Computed values

According to GGA-PBEsol, CsRbGe₂Cl₆ (No. 6) has a cell volume of 312.2 Å³ and a number of formula units Z of 1.